Simulation summary

We ran r²SCAN on Cu<sub>3</sub>Ga<sub>2</sub>Cr<sub>12</sub>Se<sub>24</sub> [I-4m2, #119] (remark: metallic, and in good metals electrons carry most of the heat) and found that its bulk over shear modulus is 2.39, its longitudinal sound speed is 4.42 km/s, its transverse sound speed is 2.29 km/s, its mean sound speed is 2.56 km/s, its Debye temperature is 277 K and its minimum lattice thermal conductivity is 0.66 W/(m K).
When Nb<sub>2</sub>IrGa [Pmmm, #47] is calculated with r²SCAN (remark: metallic, and in good metals electrons carry most of the heat), the bulk over shear modulus is 2.39, the longitudinal sound speed is 5.33 km/s, the transverse sound speed is 2.76 km/s, the mean sound speed is 3.09 km/s, the Debye temperature is 366 K and the minimum lattice thermal conductivity is 0.95 W/(m K).
We ran r²SCAN on SrIrZn<sub>2</sub> [Cmcm, #63] (remark: metallic, and in good metals electrons carry most of the heat) and found that its bulk over shear modulus is 2.43, its longitudinal sound speed is 3.23 km/s, its transverse sound speed is 1.67 km/s, its mean sound speed is 1.87 km/s, its Debye temperature is 200 K and its minimum lattice thermal conductivity is 0.47 W/(m K).
We ran r²SCAN on TbPdAs [Pnma, #62] (remark: metallic, and in good metals electrons carry most of the heat) and found that its bulk over shear modulus is 2.11, its longitudinal sound speed is 4.40 km/s, its transverse sound speed is 2.37 km/s, its mean sound speed is 2.65 km/s, its Debye temperature is 294 K and its minimum lattice thermal conductivity is 0.71 W/(m K).
When Rh<sub>2</sub>PdIn<sub>4</sub> [I4/mmm, #139] is calculated with r²SCAN (remark: metallic, and in good metals electrons carry most of the heat), the bulk over shear modulus is 2.87, the longitudinal sound speed is 4.45 km/s, the transverse sound speed is 2.17 km/s, the mean sound speed is 2.44 km/s, the Debye temperature is 273 K and the minimum lattice thermal conductivity is 0.69 W/(m K).
When Zr5PdZn4 [P4/mmm] is calculated with r²SCAN (remark: metallic, and in good metals electrons carry most of the heat), the bulk over shear modulus is 2.91, the longitudinal sound speed is 4.83 km/s, the transverse sound speed is 2.34 km/s, the mean sound speed is 2.63 km/s, the Debye temperature is 297 K and the minimum lattice thermal conductivity is 0.76 W/(m K).
When NiS<sub>2</sub>O<sub>6</sub>F<sub>2</sub> [P-3, #147] is calculated with r2SCAN+U+rVV10, the bulk over shear modulus is 1.19, the longitudinal sound speed is 4.21 km/s, the transverse sound speed is 2.65 km/s, the mean sound speed is 2.92 km/s, the Debye temperature is 374 K and the minimum lattice thermal conductivity is 0.98 W/(m K).
We ran r²SCAN on Mg<sub>2</sub>PdAl<sub>3</sub> [P6<sub>3</sub>/mmc, #194] (remark: metallic, and in good metals electrons carry most of the heat) and found that its bulk over shear modulus is 1.75, its longitudinal sound speed is 6.51 km/s, its transverse sound speed is 3.71 km/s, its mean sound speed is 4.12 km/s, its Debye temperature is 477 K and its minimum lattice thermal conductivity is 1.2 W/(m K).
When MgZrCo [Cmcm, #63] is calculated with r²SCAN (remark: metallic, and in good metals electrons carry most of the heat), the bulk over shear modulus is 2.42, the longitudinal sound speed is 4.56 km/s, the transverse sound speed is 2.36 km/s, the mean sound speed is 2.64 km/s, the Debye temperature is 297 K and the minimum lattice thermal conductivity is 0.74 W/(m K).
We ran r²SCAN on YTi2Pd9 [P4/mmm] (remark: metallic, and in good metals electrons carry most of the heat) and found that its bulk over shear modulus is 2.12, its longitudinal sound speed is 5.26 km/s, its transverse sound speed is 2.83 km/s, its mean sound speed is 3.16 km/s, its Debye temperature is 377 K and its minimum lattice thermal conductivity is 0.98 W/(m K).
We ran r2SCAN+rVV10 on Cs4Pr6OsI13 (cesium praseodymium osmium iodide) [C2/m] and found that its bulk over shear modulus is 2.19, its longitudinal sound speed is 2.39 km/s, its transverse sound speed is 1.27 km/s, its mean sound speed is 1.42 km/s, its Debye temperature is 120 K and its minimum lattice thermal conductivity is 0.22 W/(m K).
When Mg4ZnGa2 [R-3m] is calculated with r²SCAN (remark: metallic, and in good metals electrons carry most of the heat), the bulk over shear modulus is 3.13, the longitudinal sound speed is 4.42 km/s, the transverse sound speed is 2.09 km/s, the mean sound speed is 2.35 km/s, the Debye temperature is 259 K and the minimum lattice thermal conductivity is 0.65 W/(m K).
We ran r2SCAN+rVV10 on CsSr2Cl5 [Immm] and found that its bulk over shear modulus is 2.04, its longitudinal sound speed is 3.63 km/s, its transverse sound speed is 1.98 km/s, its mean sound speed is 2.20 km/s, its Debye temperature is 210 K and its minimum lattice thermal conductivity is 0.43 W/(m K).
When CoCu<sub>2</sub>Al<sub>3</sub> [P4/mmm, #123] is calculated with r²SCAN (remark: metallic, and in good metals electrons carry most of the heat), the bulk over shear modulus is 1.79, the longitudinal sound speed is 6.64 km/s, the transverse sound speed is 3.76 km/s, the mean sound speed is 4.18 km/s, the Debye temperature is 538 K and the minimum lattice thermal conductivity is 1.5 W/(m K).
We ran r²SCAN on Ag<sub>3</sub>(PO<sub>4</sub>)<sub>2</sub> [P2<sub>1</sub>/c, #14] and found that its bulk over shear modulus is 3.16, its longitudinal sound speed is 4.67 km/s, its transverse sound speed is 2.20 km/s, its mean sound speed is 2.48 km/s, its Debye temperature is 313 K and its minimum lattice thermal conductivity is 0.91 W/(m K).
When BaIrGa<sub>2</sub> [Cmcm, #63] is calculated with r²SCAN (remark: metallic, and in good metals electrons carry most of the heat), the bulk over shear modulus is 2.41, the longitudinal sound speed is 3.52 km/s, the transverse sound speed is 1.82 km/s, the mean sound speed is 2.03 km/s, the Debye temperature is 212 K and the minimum lattice thermal conductivity is 0.49 W/(m K).